Simulation summary

| Crystal | Symmetry | Case | Theory | Remark | Result | observed |
|---|---|---|---|---|---|---|
| Y2MgS3 (yttrium magnesium sulfide) | I4/mmm | - | r2SCAN | - | hyperbolic bandwidth 0.64 eV; average interband ε₂ between 800 and 2500 nm 11 | - |
| Ac(SO4)F | C2/m | - | r2SCAN shifted to the HSE06 gap | - | energy at which direct absorption first reaches 1 per micrometre 8.34 eV; computed absorption threshold measured from the band-gap energy 0.81 eV; energy at which direct absorption first reaches 10 per micrometre 8.60 eV; direct optical absorption coefficient α at λ = 589 nm 0.00 per μm; ideal solar cell efficiency for a 0.5 μm thick absorber with direct absorption only 0.0 % | - |
| Be3ZnPo4 | P3m1 | - | r2SCAN+rVV10 | - | ΔH_f -0.13 eV/atom | - |
| W-Co-Fe compound WCoFe6 | Fmmm | - | PBEsol | doubtful | cell length a 4.933 Å; b 7.003 Å; unit-cell parameter c 9.967 Å; volumetric mass density 11.15 g/cm^3; mean distance to the closest neighbouring atom 2.377 Å | - |
| Ti-Cu-Sn compound Ti2CuSn | I4/mmm | - | r2SCAN | - | ΔH_f -0.30 eV/atom | - |
| ZnSe (zinc selenide) | - | - | HSE06 | - | computed E_g^dir 2.42 eV; computed electronic band gap E_g with SOC included 2.28 eV; computed min. direct gap (incl. SOC) 2.28 eV | band gap 2.6 eV (0 K), band gap 2.7 eV (bulk) |
| Mn-Fe-Al compound Mn2Fe3Al4 | P-3m1 | - | r2SCAN | - | ΔH_f -0.23 eV/atom | - |
| Hf-Fe-Ir compound HfFeIr2 | P4/mmm | - | r2SCAN | doubtful: it relaxed to a cell whose proportions differ from the given one's by over 8% | ΔH_f -0.67 eV/atom | - |
| ordered TiGe0.5Si1.5 | Pmmn | (001)-oriented surface, outermost layer Ge, subsurface Ti | r2SCAN | - | work function 4.16 eV | - |
| BaVOF4 | Fdd2 | - | r2SCAN+U | - | density of states effective mass for electrons 9.8 m₀; effective density of states in the conduction band at 300 K 7.7e+20 cm^-3; separation between the lowest conduction band and the next one of the same spin 0.00 eV; ΔE from CBM to opposite-spin CBM 0.77 eV; density of states effective mass of holes 22 m₀; effective valence band density of states (300 K) 2.5e+21 cm^-3 | - |
| La2OSeF2 | R-3m | O vacancy, in the growth that favours it most | r2SCAN with HSE06 band edges | further charges may be stable | defect formation enthalpy with the Fermi energy at midgap 0.03 eV | - |
| amorphous Si50Se50 | - | - | r2SCAN+rVV10 | a learned potential made the glass; this method failed its lab check; its conductivities tend to be low | Allen–Feldman thermal conductivity κ_AF at T = 100 K 0.161 W/mK; Allen–Feldman thermal conductivity κ_AF at T = 150 K 0.183 W/mK; Allen–Feldman thermal conductivity κ_AF at T = 200 K 0.196 W/mK; Allen–Feldman thermal conductivity κ_AF at T = 250 K 0.203 W/mK; Allen–Feldman thermal conductivity κ_AF at T = 400 K 0.214 W/mK; Allen–Feldman thermal conductivity κ_AF at T = 500 K 0.216 W/mK | - |
| V4SnO2Se | P-6m2 | - | r2SCAN | - | volumetric mass density 6.871 g/cm^3; mean distance to the closest neighbouring atom 2.227 Å; cell length a 3.244 Å; unit-cell parameter c 11.49 Å; average of the 6 shortest interatomic distances from the O site 2.053 Å | - |
| CdAt3 | C2 | - | r2SCAN | - | cell length a 13.24 Å; b 7.088 Å; unit-cell parameter c 9.462 Å | - |
| Er-Ag-Ga compound Er3Ag3Ga8 | Immm | - | r2SCAN | - | average QTAIM atomic volume of Er 16.8 Å3; average QTAIM atomic volume of Ag 19.4 Å3; average QTAIM atomic volume of Ga 18.7 Å3 | - |
| KMoSbO5 | P21/c | 121Sb Mössbauer spectrum | r2SCAN | - | Sb IS vs. InSb -3.86 mm/s; quadrupole coupling eQV_zz at the Sb site 16.96 mm/s; V_zz at the Sb nucleus -38.7 ×10²¹ V/m²; EFG asymmetry parameter η at the Sb site 0.58 | - |
| Ca11AlSb9 (calcium aluminum antimonide) | Iba2 | - | r2SCAN+rVV10 | - | convex hull distance ΔE_hull 2 meV/atom; cohesive energy per atom 3.71 eV/atom; volumetric mass density 4.24 g/cm^3; ΔE_f with SOC -1.173 eV/atom | - |
| Sr2IrNbO6 (strontium iridium niobium oxide) | P21/m | - | HSE06 | - | computed E_g^dir 1.90 eV; computed electronic band gap E_g with SOC included 1.70 eV; computed min. direct gap (incl. SOC) 1.74 eV | - |
| Ca-Rh-Al compound CaRhAl5 | P4/mmm | Cd_Al (12-fold site), 1-in-20 replacement | SOGGA11 | - | ΔE_sub 0.28 eV | - |
| ScCo2Si4 (scandium cobalt silicide) | Pnma | - | r2SCAN | - | absorption cross section per unit volume of a small sphere in water from 400 to 700 nm 10 μm²/μm³; absorption cross section per unit volume of a small sphere in water from 700 to 1350 nm 5.3 μm²/μm³ | - |
| C7H9CuMo3N5O10 | P21/m | - | r2SCAN+rVV10 shifted to the HSE06 gap | - | long-wavelength limit of the optical refractive index n_∞ 1.96; electronic dielectric constant 3.84; refractive index at 589 nm 2.02; birefringence in the long-wavelength limit 0.115; optical anisotropy Δn (589 nm) 0.123; Abbe value 20 | - |
| KCaHgSb | P-43m | - | PET-OMat-S+D3(BJ) (machine-learned potential) | - | lowest zone-center optical phonon frequency (negative if imaginary) 31.23 cm⁻¹ | - |
| CuGa4AlTe8 (copper gallium aluminum telluride) | P-42m | - | r2SCAN | - | ΔH_f -0.42 eV/atom | - |
| Rb3Ta2AsS11 | Cc | - | r2SCAN+rVV10 | - | effective mass of holes in the [10−1] direction 2.8 m₀; hole mass 23° off [101] 21 m₀ | - |
| P42/mnm FeGa3(101) on P63/mmc LiO(10-12) | - | - | r2SCAN+rVV10 with HSE06 band edges | - | valence band offset (FeGa3 relative to LiO) 2.09 eV; conduction band offset (FeGa3 relative to LiO) -1.35 eV | - |
| LiCaPdF6 | P42nm | - | r2SCAN | - | volume magnetization μ_0M 0.099 T | - |
| Sr-Ir-Zn-Sn compound Sr2Ir3ZnSn4 | P-4m2 | - | r2SCAN | - | average QTAIM atomic volume of Sr 18.9 Å3; average QTAIM atomic volume of Ir 27.9 Å3; average QTAIM atomic volume of Zn 17.5 Å3; average QTAIM atomic volume of Sn 22.0 Å3 | - |
| β-AlF3 | - | S_F, 16h site at (0.18, 0.11, 0.53) | r2SCAN with HSE06 band edges | further charges may be stable | zero-phonon transition energy for hole capture by the q = -1 defect 6.47 eV; lattice reorganization energy λ (h⁺ capture, initial q = -1) 1.37 eV; average phonon energy ⟨ħω⟩ for hole trapping at a defect of charge -1 72 meV; lower limit on the Huang–Rhys factor for hole capture by a center of charge -1 19.2; classical barrier ΔE_b for non-radiative hole capture in the -1 charge state 4.73 eV; PL band maximum ħω_max for radiative capture of a VBM hole in charge state -1 5.09 eV | - |
| KVP2S7 | C2 | temperature: 300 K | r2SCAN | - | intragrain lattice thermal conductivity along a for a grain size of 100 nm 0.90 W/mK; lattice thermal conductivity κ_L of an individual 100 nm crystallite along the b axis 0.51 W/mK; κ_L along c in a single 100 nm grain 0.24 W/mK | - |
| KLiZnH4 (potassium lithium zinc hydride) | P63 | - | r2SCAN shifted to the HSE06 gap | - | energy at which direct absorption first reaches 1 per micrometre 5.67 eV; computed absorption threshold measured from the band-gap energy 0.10 eV; energy at which direct absorption first reaches 10 per micrometre 5.90 eV; direct optical absorption coefficient α at λ = 589 nm 0.00 per μm; ideal solar cell efficiency for a 0.5 μm thick absorber with direct absorption only 0.0 % | - |
| LiTlAgCl5 (lithium thallium silver chloride) | C2/c | - | r2SCAN+rVV10 | - | occupied Cl 3p band centre relative to the VBM -2.40 eV | - |
| LiTlOs2O8 (lithium thallium osmium oxide) | C2/m | - | r2SCAN | - | average QTAIM atomic volume of Li 3.1 Å3; average QTAIM atomic volume of Tl 28.4 Å3; average QTAIM atomic volume of Os 13.5 Å3; average QTAIM atomic volume of O 16.8 Å3 | - |